Computed values

monoclinic C7H8O2S (P2_1/c), V_{C}^0, Wyckoff 4e, x = 0.44, y = 0.54, z = 0.78, carbon-rich growth conditions by r2SCAN+rVV10 => net magnetic moment change Δμ 0.0 μ_B
cubic AlF3, V_{Al}^0, Al-rich by r2SCAN => net magnetic moment change Δμ 3 μ_B
VO2(M1), Va_{V}^0, V-rich by r2SCAN+U => net magnetic moment change Δμ -5 μ_B
triclinic NiVF6 (P-1), Va_{Ni}^0, Ni-rich by r2SCAN+U => net magnetic moment change Δμ 0.0 μ_B